First-principles data

compound  system  method  electronic heat capacity coefficient γ [mJ/(mol K²)]
hexagonal InNi3 (10-10)  9.1 Å thick film  PBEsol+DMFT  34.228